DFT results

crystal  space group  functional  result
cristobalite-type BPO4  I-4  DFT (PBEsol)  unit cell volume (12 atoms) 127.4 Å³; volume per atom 10.61 Å³
Sr2TiNbO6  P4/mmm  r2SCAN meta-GGA  cell volume V 125.7 Å³; number of atoms in the cell 10
CdTe  -  r2SCAN meta-GGA  cell volume V 281.5 Å³; number of formula units Z 4
ordered Sn0.8Ge0.2Se  Pnma  r2SCAN+rVV10  volume of the conventional unit cell (40 atoms) 1061 Å³